Simulation summary

compound & symmetry & theory & result \\
\hline
CsKWF6 & P42/mmc & LDA & cell volume 294.9 Å³; number of atoms in the cell 18 \\
KIn6As5Te2 & P-4m2 & r2SCAN & volume of the conventional unit cell 431.2 Å³; number of atoms in the cell 14 \\